* TlGaO2 (Ima2): MACE-MPA-0 (machine-learned potential) unit cell volume 265.7 Å³, number of atoms in the cell 16, volume per atom 16.60 Å³
* Ba5SrS2Se4 (C2/m, #12): r2SCAN unit cell volume (24 atoms) 828.4 Å³, volume per atom 34.52 Å³
* CoCu3Al4 (P3m1, #156): PBE unit cell volume (Z = 1) 109.0 Å³
* B1 TlCl: PBE unit cell volume 280.1 Å³, number of formula units Z 4, volume per atom 35.02 Å³
* Fe3SSe2 (P4/nmm, #129): rev-vdW-DF2 unit cell volume (12 atoms) 208.0 Å³, volume per atom 17.34 Å³
* Rb2NaFeOF5 (I4mm, #107): r2SCAN+U unit cell volume 295.6 Å³, number of formula units Z 2, volume per atom 14.78 Å³
* trigonal Ti2C (R-3m, #166): GFN1-xTB (tight binding) unit cell volume (hexagonal axes, Z = 3) 114.5 Å³
* TiSe3 (Cmcm, #63): rVV10 unit cell volume (Z = 4) 362.4 Å³
* Mn3FeCr2(PO4)6 (P1, #1): r2SCAN+U unit cell volume (36 atoms) 421.2 Å³
* Ba2PtCl2 (P-3m1): r2SCAN+D3 unit cell volume (5 atoms) 162.0 Å³
* Rb2LiAlF6 (Fm-3m, #225): LDA unit cell volume (40 atoms) 485.4 Å³
* GaAlNP (Pmc21, #26): PBEsol unit cell volume (Z = 2) 120.0 Å³
* YBiOS2 (P4/nmm, #129): r2SCAN+rVV10 unit cell volume (Z = 2) 212.3 Å³
* K3Na3Cd3SnPb2S12 (C2, #5): PBEsol (remark: doubtful: it relaxed to a cell whose proportions differ from the given one's by over 8%) unit cell volume (Z = 2) 1285 Å³
* Th4Cu3AgAs4O4 (I-42m, #121): MACE-MPA-0 (machine-learned potential) unit cell volume (Z = 2) 543.8 Å³
* GaBAs2 (R3m, #160): mBEEF unit cell volume (hexagonal axes, 12 atoms) 216.3 Å³
* La2Rh (R-3m, #166): PBEsol (remark: doubtful: it relaxed to a cell whose proportions differ from the given one's by over 8%) unit cell volume (hexagonal axes) 264.3 Å³, number of formula units Z 3
* TaMoSi (Pnma, #62): PBEsol unit cell volume (Z = 4) 181.7 Å³
* ScMgPd (P-62m, #189): r2SCAN unit cell volume 172.4 Å³, number of atoms in the cell 9
* bcc Ta: PBE unit cell volume 36.61 Å³, number of atoms in the cell 2
* YAu2 (I4/mmm, #139): rVV10 unit cell volume 130.5 Å³, number of atoms in the cell 6
* ZnV2Cl6 (C2/m, #12): r2SCAN+U+rVV10 unit cell volume 384.3 Å³, number of formula units Z 2
* RaCa7Nb8O24(O2)4 (P1): r2SCAN unit cell volume 697.9 Å³, number of formula units Z 1
* Mn2CoCuSb2 (P4/nmm, #129): r2SCAN unit cell volume (12 atoms) 208.2 Å³, volume per atom 17.35 Å³